Computed values

r²SCAN gives Zr₄NbPd₃(110) (P4/mmm, No. 123) (7.2 Å slab) an average nearest-neighbor distance of 2.803 angstrom, an extent of the slab's atomic coordinates along the surface normal of 4.870 angstrom and a min. internuclear distance of 2.713 angstrom.

r²SCAN predicts that Sc₄FeGa₃(110) (P4/mmm, No. 123) (6.8 Å slab) has an average nearest-neighbor distance of 2.796 angstrom, an extent of the slab's atomic coordinates along the surface normal of 4.895 angstrom and a min. internuclear distance of 2.554 angstrom.